PBE predicts that tetragonal Li2Ca5Ag (No. 140) has a cell volume V (32 atoms) of 1036 Å³ and a volume per atom of 32.39 Å³. r²SCAN predicts that monoclinic CoNiAg2Cu4 (No. 6) has a unit-cell volume of 103.4 Å³ and a number of formula units Z of 1. r²SCAN gives cubic AcCoO3 (No. 221) a unit cell volume (5 atoms) of 58.75 Å³. r2SCAN+SOC predicts that rhombohedral V4W (No. 166) has a unit cell volume (hexagonal axes, 15 atoms) of 206.4 Å³.